Simulation summary

compound & symmetry & system & method & remark & result \\
\hline
Sb21Te59S20 glass & - & - & r2SCAN+rVV10 & a learned potential made the glass & mass density 5.326 g/cm³; Young modulus 19.282 GPa; average atomic coordination 2.403; average bond distance 2.739 Å; energy of formation from the elements -0.006 eV per atom \\
FrZnAmSe3 & Cmcm & - & r2SCAN+rVV10 & - & magnetic moment per atom 1.0 μB/atom \\
BaSrCaH2S2 (112) surface & I4mm & - & DFT (r2SCAN) & - & γ_surf 0.6 J m-2 \\
CdHg3ZnS5 & R3m & 0.5 GPa & DFT (r2SCAN) & - & wavenumber of the lowest-lying optical phonon at the Brillouin zone centre (negative if imaginary) 17.45 1/cm \\
Sm3SbO3 & C2/m & - & DFT (r2SCAN) & - & Froehlich coupling parameter of the electron polaron 1.86; electron polaron binding energy Ep 78 meV; electron-polaron mass m_pol 1.8 m0; Fröhlich α (holes) 1.30; E_bind of the hole polaron 55 meV; hole polaron effective mass 0.49 m0 \\
CuInP2Se6 & P-31c & - & r2SCAN+rVV10 & has imaginary modes & lowest phonon frequency ω_min (imaginary shown as negative) -25 1/cm; phonon cutoff frequency 458 1/cm \\
CaMg5Sn2 & Immm & - & DFT (r2SCAN) & - & number of 5s electrons per tin atom in filled states 1.8; occupied Sn 5s band center relative to the Fermi level -7.70 eV; number of 5p electrons per tin atom in filled states 4.5; occupied Sn 5p band center relative to the Fermi level -2.49 eV \\
KPtPS4 & I4/mcm & - & r2SCAN+rVV10 & - & energy above the convex hull 29 meV atom⁻¹; cohesive energy 3.98 eV per atom; ρ 3.53 g/cm³; formation energy E_f calculated with spin–orbit coupling (SOC) -0.695 eV per atom \\